Simulation summary

compound & symmetry & method & remark & result \\
\hline
NiCoScGe$_{2}$ & I$\bar{4}$m2 & OFR2 & another spin order may be lower & magnetic moment 1.05 μB per formula unit \\
RuPbF$_{6}$ & R$\bar{3}$ & DFT (r2SCAN) & another spin order may be lower & total spin moment 2.0 μB/formula unit \\
Ga2O3 & C2/c & DFT (r2SCAN) & - & net magnetic moment per f.u. 0.00 μ_B \\
PbGe$_{2}$Se$_{2}$ & P$\bar{3}$m1 & r2SCAN+rVV10 & - & magnetic moment per formula unit 0.00 μB \\